Calculated properties

Q: What does HSE06 hybrid DFT give for MnTaSe5 (space group P21/m) (remark: not the ground state)?
A: The net magnetic moment is 3.91 μB per formula unit.

Q: What does r2SCAN meta-GGA give for Ni12Mg2P7 (space group P-6)?
A: The net magnetic moment is 0.00 μB per formula unit.

Task: estimate the r2SCAN meta-GGA result for Zr2GeSi3 (space group C2221).
Answer: net magnetic moment 0.00 μB per formula unit

Task: estimate the r2SCAN+rVV10 result for ZnPbLi2O4 (space group I-42m).
Answer: net magnetic moment 0.00 μB per formula unit

Q: What does r2SCAN meta-GGA give for VMnO4 (space group P2/c)?
A: The net magnetic moment is 4.00 μB per formula unit.

Task: estimate the r2SCANh result for BeCu2GeS4 (space group I-42m).
Answer: net magnetic moment 0.00 μB per formula unit

Task: estimate the r2SCAN+D3(BJ) result for V3S2Se4 (space group P3m1) (remark: another spin order may be lower).
Answer: net magnetic moment 2.99 μB per formula unit

Task: estimate the r2SCAN meta-GGA result for In2ZnRbP3 (space group P42/mmc).
Answer: net magnetic moment 0.00 μB per formula unit